Computed values

ZnMnF6 [R-3] by PBEsol+U+SOC => net magnetic moment 2.94 μB/formula unit
Cd2MnI2Cl4 [C2/m] by rVV10 (remark: another spin order may be lower) => net magnetic moment 5.00 μB per formula unit
Mg2HfCrC2N2 [P63/mmc] by r2SCAN meta-GGA => magnetic moment per formula unit 0.00 μB
Co4In3Ge [Pmmm] by PBEsol+SOC (remark: another spin order may be lower) => magnetic moment 1.98 μB/formula unit
TlCr4VS8 [Cm] by r2SCAN meta-GGA (remark: the magnetic order is undecided) => net magnetic moment 0.00 μB per formula unit
Mo3CrC3 [Pmm2] by r2SCAN meta-GGA => net moment 0.06 μB per formula unit
Fr2RbFeF6 [Fm-3m] by r²SCAN+U => net moment per formula unit 5.0 μB
Pt2Au2ZrO5 [R3m] by r2SCAN meta-GGA => magnetic moment 0.00 μB per formula unit
Ag3Au2SbTe4 [Cmc2_1] by r²SCAN+rVV10 => magnetic moment 0.00 μB/formula unit
Ti6PtAu [Pm-3] by r2SCAN meta-GGA => net moment per formula unit 0.00 μB
lithium fluoride by r2SCAN meta-GGA => total magnetic moment 0.00 μB/formula unit
TlYO2 [P6_3/mmc] by HSE06 hybrid DFT => net magnetic moment per formula unit 0.00 μB
Fe2HfSb [Fm-3m] by r2SCAN meta-GGA => net magnetic moment per formula unit 0.00 μB
Y3Pd8Sb4 [Fm-3m] by r2SCAN meta-GGA => magnetic moment 0.00 μB/formula unit
Mn2ZrS6 [P-3m1] by r²SCAN+rVV10 (remark: the magnetic order is undecided) => total spin moment 6.00 μB/formula unit
BaCuSi [P6_3/mmc] by r2SCAN meta-GGA => magnetic moment per formula unit 0.00 μB